Crystal; Symmetry; Functional; Median of the optical transition energies [eV]
HRhS₂; Pmn2₁, #31; rev-vdW-DF2; 1.851
BaSrSb₂O₆; Cm, #8; MS1; 5.039